Calculated properties

## HgPbSSe (P4/mmm, tetragonal)
r2SCAN meta-GGA results
unit cell volume: 100.3 Å³
number of formula units Z: 1

## Sr2ThLi2Se5 (C2/m)
r2SCAN meta-GGA results
unit cell volume: 527.9 Å³
number of atoms in the cell: 20

## Hf$_{5}$Ga$_{2}$Sc$_{2}$O$_{16}$ (C2/m, monoclinic)
r²SCAN0 results
unit cell volume: 625.0 Å³
number of atoms in the cell: 50

## Rb3ZrS3 (C2/m)
r²SCAN+rVV10 results
unit cell volume (Z = 4): 929.0 Å³

## Ni$_{3}$PdSi$_{4}$ (Pm, monoclinic)
MACE-MPA-0 (machine-learned potential) results
unit cell volume (8 atoms): 102.1 Å³

## InGaAs2 (P3m1)
revTPSS results
unit cell volume (4 atoms): 102.9 Å³
volume per atom: 25.72 Å³

## InNaPH (P6$_{3}$mc, hexagonal)
DFT (PBEsol) results
unit cell volume: 158.0 Å³
number of formula units Z: 2

## Ni4Zn3Ga2 (C2/m)
r2SCAN meta-GGA results
unit cell volume (Z = 2): 216.0 Å³

## ordered In$_{0.5}$Al$_{1.5}$O$_{3}$ (R3, rhombohedral)
r2SCAN meta-GGA results
unit cell volume (hexagonal axes, 30 atoms): 282.7 Å³

## Au$_{3}$Sr$_{2}$P (Fmmm, orthorhombic)
r2SCAN meta-GGA results
unit cell volume (48 atoms): 1171 Å³
volume per atom: 24.39 Å³

## NbZr$_{2}$C (P$\bar{6}$m2, hexagonal)
SevenNet-0 (machine-learned potential) results
unit cell volume (Z = 2): 141.5 Å³

## TiGeO$_{4}$ (I$\bar{4}$, tetragonal)
optB86b-vdW results
unit cell volume (Z = 2): 230.1 Å³

## HfTiO4 (I-4m2)
MACE-MPA-0 (machine-learned potential) results
unit cell volume (12 atoms): 156.2 Å³

## CdTe (cadmium telluride) (Cmc2$_{1}$, orthorhombic)
DFT-LDA results
unit cell volume: 260.9 Å³
number of formula units Z: 4

## CuCoGaO4 (Imma)
r²SCAN+U results
unit cell volume: 286.7 Å³
number of formula units Z: 4

## half-Heusler TiIrAs (F-43m)
OFR2 results
unit cell volume (12 atoms): 203.9 Å³

## SmFe2S4 (Cccm)
DFT (PBE) results
unit cell volume: 559.7 Å³
number of formula units Z: 4

## NiPd$_{4}$Fe$_{4}$Mn (P4mm, tetragonal)
DFT (PBEsol) results
unit cell volume (Z = 1): 128.8 Å³

## AlCrBaP$_{2}$ (P4$_{2}$/mmc, tetragonal)
r2SCAN meta-GGA results
unit cell volume: 211.0 Å³
number of atoms in the cell: 10

## Ba$_{2}$AsTaO$_{6}$ (Fm$\bar{3}$m, cubic)
HSE06 hybrid DFT results
unit cell volume: 566.4 Å³
number of atoms in the cell: 40
volume per atom: 14.16 Å³

## Ag$_{5}$Y$_{3}$ (P$\bar{6}$2m, hexagonal)
r2SCAN meta-GGA results
unit cell volume (Z = 1): 182.6 Å³

## triclinic PtRhSe2ICl (P-1, No. 2)
rev-vdW-DF2 results
unit cell volume (12 atoms): 296.6 Å³

## GaB$_{2}$P$_{3}$ (I$\bar{4}$m2, tetragonal)
PET-MAD-S 1.6 (machine-learned potential) results
unit cell volume (Z = 2): 170.3 Å³

## B2 RuZr (Pm$\bar{3}$m, cubic)
SevenNet-0 (machine-learned potential) results
unit cell volume: 35.37 Å³
number of atoms in the cell: 2
volume per atom: 17.68 Å³